DFT-PBEsol predicts that tetragonal BAlP2 (space group No. 115) has a mass density of 2.640 g/cc, a mean NN distance of 2.110 Å, a lattice parameter along the a axis of 3.469 Å, a unit-cell parameter c of 5.212 Å and an average of the 4 shortest interatomic distances from the B site of 2.042 Å.